Simulation summary

Crystal; Symmetry; Theory; Remark; Result
K2Au3; Immm, No. 71; r2SCAN+rVV10; -; unit-cell volume (10 atoms) 262.9 Å³
Ti8ZnSb2; C2/m, No. 12; r2SCAN+rVV10; -; "volume of the conventional unit cell 383.8 Å³; number of formula units Z 2; volume per atom 17.45 Å³"
MnSn2; P4/mmm, No. 123; DFT (PBEsol); not the ground state; cell volume (Z = 1) 64.73 Å³
CuPbS3; P21/m, No. 11; r2SCAN+rVV10; doubtful: the cell's symmetry or starting geometry may have kept it from a lower structure; "unit cell volume 245.7 Å³; number of atoms in the cell 10; volume per atom 24.57 Å³"